First-principles data

rutile O2Sn [P42/mnm], substitutional Ca impurity at the Sn site; PBE0 (remark: the host may rearrange around Ca_Sn(+2)); trap level Et − Ev (2+/+) 0.50 eV
tetragonal FOY, O vacancy; DD-RSH-CAM (remark: further charges may be stable); trap level Et − Ev (-/2-) 7.51 eV; trap depth Ec − Et (-/2-) 0.89 eV
tetragonal ordered Mg0.25Hg0.25Zn0.5S [I-42m], Zn on the Mg site; r²SCAN with HSE06 band edges (remark: further charges may be stable); trap level Et − Ev (2+/0) 0.07 eV; trap depth Ec − Et (2+/0) 2.61 eV
TeZn, substitutional Ni impurity at the Zn site; HSE06; acceptor ionization energy (0/-) 1.03 eV; trap depth Ec − Et (0/-) 1.29 eV
N-Nb2O5, O vacancy, 4i Wyckoff site with reduced coordinates (0.3, 0, 0.78); r²SCAN with HSE06 band edges (remark: further charges may be stable; By its imaginary polar vibration the perfect crystal would distort at 0 K, and these numbers are for the undistorted form); trap level Et − Ev (2+/+) 2.30 eV
beta-N4Si3, substitutional Al impurity at the Si site; r2SCAN; acceptor ionization energy (0/-) 0.18 eV
orthorhombic CaO7P2Pd [Imma], substitutional Ho impurity at the Ca site; DD-RSH-CAM (remark: 4f levels left out); trap level Et − Ev (+/0) 3.55 eV; donor ionization energy (+/0) 1.49 eV
m-HfO2, substitutional La impurity at the Hf site complexed with a substitutional W impurity at the Hf site; PBE0; trap level Et − Ev (2+/+) 0.78 eV; trap level Et − Ev (+/0) 3.47 eV; acceptor ionization energy (0/-) 4.11 eV; trap level Et − Ev (-/2-) 5.43 eV
tetragonal CuGeInSe4 [I-4], Ge on the In site; r²SCAN+rVV10 with HSE06 band edges; trap level Et − Ev (+/0) 1.22 eV; donor ionization energy (+/0) 0.52 eV; acceptor ionization energy (0/-) 1.40 eV; trap depth Ec − Et (0/-) 0.34 eV
orthorhombic GaSc3Te6 [Cmc21], substitutional N impurity at the Te site, on the 8b lattice site at 0.16, 0.04, 0.3; r²SCAN+rVV10 with HSE06 band edges; trap level Et − Ev (+/-) 0.29 eV; trap depth Ec − Et (+/-) 0.76 eV
monoclinic AsCdCsSe3 [P21/c], Cs vacancy; r²SCAN+rVV10 with HSE06 band edges (remark: further charges may be stable); acceptor ionization energy (0/-) 0.55 eV; trap depth Ec − Et (0/-) 2.28 eV
monoclinic HoO4Ta [C2/c], Ta on the Ho site; r²SCAN with HSE06 band edges (remark: further charges may be stable; 4f levels left out); trap level Et − Ev (2+/+) 3.97 eV; trap depth Ec − Et (2+/+) 1.75 eV; trap level Et − Ev (+/0) 4.90 eV; donor ionization energy (+/0) 0.81 eV; acceptor ionization energy (0/-) 5.18 eV; trap depth Ec − Et (0/-) 0.54 eV
orthorhombic AlAuSe2 [Ibam], Al on the Se site; r²SCAN+rVV10 with HSE06 band edges; trap level Et − Ev (2-/3-) 1.68 eV; trap depth Ec − Et (2-/3-) 0.36 eV
tetragonal Cu2Rb2S4Ti [P42/mcm], substitutional Mg impurity at the Cu site; r²SCAN with HSE06 band edges (remark: further charges may be stable); trap level Et − Ev (+/0) 1.65 eV; donor ionization energy (+/0) 0.99 eV
triclinic Bi6CaO20V4 [P-1], Ca on the Bi site, 2i Wyckoff site with reduced coordinates (0.42, 0.79, 0.07); HSE06; trap level Et − Ev (+/-) 0.37 eV; trap depth Ec − Et (+/-) 3.61 eV
monoclinic AgCaS3Sc [P21/m], H interstitial defect; HSE06; trap level Et − Ev (+/-) 1.31 eV; trap depth Ec − Et (+/-) 0.25 eV